P4/nmm BiOCl(001) with a Fm-3m TaC(100) overlayer by r²SCAN+rVV10 with HSE06 band edges (remark: this method failed a lab check: a barrier's change between two metals on one substrate) -> electron barrier height -0.444 eV, hole barrier height 3.81 eV
Pmc2_1 AlInN2(010) [wurtzite (10-10)] with an I4/mmm Pa(110) overlayer by r²SCAN+rVV10 with HSE06 band edges (remark: this method failed a lab check: a barrier's change between two metals on one substrate) -> electron barrier height 0.53 eV, hole barrier height 1.99 eV
amorphous Al2Zr2O7 on GaN by r²SCAN with hybrid band edges (remark: a learned potential made the glass; this method failed a lab check: barrier for electrons) -> conduction band offset of Al2Zr2O7 with respect to GaN 1.884 eV
TaRh3 on ZnO(10-10) by r²SCAN with HSE06 band edges (remark: this method failed its lab check) -> electron barrier height 0.02 eV, hole barrier height 2.48 eV
I4/mmm Li2CN2(101) with a Cmcm SrSn(010) overlayer by r²SCAN+rVV10 with HSE06 band edges (remark: this method failed a lab check: a barrier's change between two metals on one substrate) -> electron barrier height 0.571 eV, hole barrier height 4.35 eV
P63/mmc Zn(0001) on P42/mnm TiO2(101) by r²SCAN+rVV10 with HSE06 band edges (remark: this method failed a lab check: a barrier's change between two metals on one substrate) -> electron barrier height 0.44 eV, hole barrier height 2.94 eV
Pt(001) on V2O5(001) (shcherbinaite structure) by r²SCAN+rVV10 with HSE06 band edges -> electron barrier height 0.54 eV
W5Si3/Si(111) Schottky junction by r²SCAN with HSE06 band edges -> electron barrier height 0.449 eV, hole barrier height 0.670 eV
Pd3P/Ge(110) Schottky junction by r²SCAN with HSE06 band edges (remark: this method failed its lab check) -> electron barrier height 0.62 eV, hole barrier height 0.04 eV
P6_3/mmc WSe2(0001) with a Pnma TiSi(110) overlayer by r²SCAN+rVV10 with HSE06 band edges (remark: this method failed a lab check: a barrier's change between two metals on one substrate) -> electron barrier height 0.412 eV, hole barrier height 1.00 eV
Ta(110) in contact with rutile-type MgF2(100) by r²SCAN+rVV10 with HSE06 band edges -> electron barrier height 2.62 eV
MoIr3/SiGe(110) Schottky junction by r²SCAN with HSE06 band edges (remark: this method failed its lab check) -> electron barrier height 0.55 eV, hole barrier height 0.49 eV
P-6m2 MoP(0001) on P63/mmc WS2(0001) by r²SCAN+rVV10 with HSE06 band edges (remark: this method failed a lab check: a barrier's change between two metals on one substrate) -> electron barrier height 0.59 eV, hole barrier height 0.92 eV
Ag on GaSb(110) by r²SCAN with HSE06 band edges (remark: this method failed a lab check: a barrier's change between two contacts on one III–V crystal; this method failed a lab check: a barrier's change between two nitrides or other such compounds on Si or Ge) -> electron barrier height 0.414 eV, hole barrier height 0.123 eV [experiment: Ag on GaSb: Schottky barrier for electrons 0.45 eV (300 K, n-type, highest reported value)]
ScSi/Si(001) Schottky junction, with Cl segregation by r²SCAN with HSE06 band edges (remark: this method failed its lab check) -> electron barrier height 0.35 eV, hole barrier height 0.77 eV
Fd-3m ScNi2(111) on P63/mmc BN(0001) by r²SCAN+rVV10 with HSE06 band edges (remark: this method failed a lab check: a barrier's change between two metals on one substrate) -> electron barrier height 2.40 eV, hole barrier height 3.11 eV